{"formula": "Ag-Al compound AgAl", "sg": "I41/amd, No. 141", "xc": "optB88-vdW", "volume of the unit cell [Å³]": 136.3, "number of atoms in the cell": 8}
{"formula": "KHS", "sg": "Pmc21", "xc": "DFT-PBEsol", "volume of the unit cell (12 atoms) [Å³]": 367.5}
{"formula": "Lu2Zr2O7 pyrochlore", "xc": "DFT-PBEsol", "volume of the unit cell (88 atoms) [Å³]": 1108}
{"formula": "B3N2As", "sg": "I-4m2, No. 119", "xc": "DFT-r2SCAN", "volume of the unit cell (12 atoms) [Å³]": 98.33, "volume per atom [Å³]": 8.194}